crystal	symmetry	system	method	remark	result
ZnSrAsCl	R-3m, no. 166	-	r2SCAN+rVV10 shifted to the HSE06 gap	-	long-wavelength refractive index 2.55; high-frequency dielectric constant 6.53; 589 nm refractive index 2.99; zero-frequency electronic birefringence Δn(0) 0.205; birefringence at 589 nm 0.585; optical absorption edge at 1 μm⁻¹ (direct transitions only) 2.14 eV
ordered Hf0.875Zr0.125O2	P1, no. 1	600 K	r²SCAN	-	50% quantile of the κL-weighted phonon frequency distribution 64 1/cm; 90% quantile of the κL-weighted phonon frequency distribution 313 1/cm
W3Ti	Immm, no. 71	with the lattice vectors of TiCr3	HSE	-	N(E) within ~0.2 eV of EF 0.403 states/eV per atom; ⟨vF⟩ 7.887 10⁵ m/s
Sn12Fe4YSr3	Pm-3n, no. 223	-	r²SCAN	-	calculated energy gap 0.00 eV
FeN	P4_2/mmc, no. 131	double counting: following, kelvin: 600	r2SCAN+DMFT at 600 K	-	relative DMFT spectral weight of the magnetic ions at the poorer gap edge (taken as 0 for no gap or a gap set by a wide band) 0.00 %
SrAgIn4	Cmcm	-	r²SCAN	-	stiffness coefficient c44 18.0 GPa; stiffness coefficient c55 33.2 GPa; stiffness coefficient c66 14.8 GPa
Al2Ca4Si2O11	C2, no. 5	600 K	r²SCAN	-	phonon thermal conductivity (κph) 2.4 W m⁻¹ K⁻¹; phonon thermal conductivity of the isotopically pure crystal 2.4 W m⁻¹ K⁻¹; polycrystalline lattice thermal conductivity (100 nm grain size) 2.3 W m⁻¹ K⁻¹; lattice thermal diffusivity 0.70 mm²/s; heat capacity at constant volume (Cv) 3.45 MJ/(m³ K); heat-capacity-weighted anharmonic linewidth-to-frequency ratio in percent 6.3
AlGa3Zn	P-1, no. 2	-	r²SCAN	metallic, and in good metals electrons carry most of the heat	Pugh's ductility index (B/G) 3.14; longitudinal wave velocity 3.98 km/s; shear-wave speed cs 1.88 km/s; average acoustic velocity 2.12 km/s; Debye temperature TD 244 K; minimum lattice contribution to the thermal conductivity 0.65 W m⁻¹ K⁻¹
TaScO4	Pnc2, no. 30	-	r²SCAN	signs depend on the cell's orientation	ionic Pockels coefficient r33 6.06 pm/V; ionic Pockels coefficient r42 4.23 pm/V; ionic Pockels coefficient r23 3.64 pm/V; ionic Pockels coefficient r13 1.94 pm/V; ionic Pockels coefficient r51 1.73 pm/V
SnPt2MgSr	I-4m2, no. 119	-	GGA-PBEsol	-	N(E) within ~0.4 eV of EF 0.466 states/eV per atom
SrPbCdO2Br2	Cm	-	r²SCAN	-	√⟨u_a²⟩ of Cd at 298 K 0.092 Å; b-axis RMS displacement of Cd at 298 K 0.131 Å; u_rms of Cd along c at 298 K 0.140 Å; √⟨u_a²⟩ of O at 298 K 0.098 Å; b-axis RMS displacement of O at 298 K 0.106 Å; u_rms of O along c at 298 K 0.112 Å
CuAg4Si	P4/mmm, no. 123	-	AM05	-	N(E) within ~0.2 eV of EF 0.369 states/eV per atom
PbMo2O5(SeO3)2	P-1	-	HSE	-	calculated energy gap 3.28 eV
Rh3SnB	P4/mbm	-	r²SCAN	-	ε′(633 nm) 2.7; ε″(633 nm) 31
K2HgF6	P-3m1	-	r²SCAN	-	energy offset ΔE to the next same-spin valence band 0.06 eV
Nd7Pt3	P63mc	-	r²SCAN	-	unscreened free-carrier plasma energy ħω_p 1.77 eV; minimum Drude plasma frequency over polarization directions 1.69 eV; position of the lowest plasmon resonance 11.68 eV; quasi-static Q_LSPR (−ε1/ε2) at 633 nm 0.35; solar absorptance of an opaque sample 38 %; VLT (10 nm film) 26 %